Task: estimate the HSE result for Fe$_2$LiNaSi$_4$O$_{12}$ (No. 5).
Answer: computed VBM–CBM gap 4.03 eV

Q: What does HSE give for RaB12H12 (P31c)?
A: The computed VBM–CBM gap is 6.77 eV.

Q: What does HSE give for NiCs$_2$GeBr$_6$ (No. 225)?
A: The computed VBM–CBM gap is 2.20 eV.

Task: estimate the HSE result for B$_4$P$_2$AsSb (No. 156).
Answer: computed VBM–CBM gap 0.88 eV

Task: estimate the HSE result for KRbSiSe$_3$ (No. 12).
Answer: computed VBM–CBM gap 2.88 eV

Q: What does HSE give for LaYS2 (R3m)?
A: The computed VBM–CBM gap is 0.00 eV.

Task: estimate the QSGW result for NaSrSb (F-43m).
Answer: computed VBM–CBM gap 2.76 eV

Task: estimate the HSE result for AgVO$_5$Se (No. 57).
Answer: computed VBM–CBM gap 1.82 eV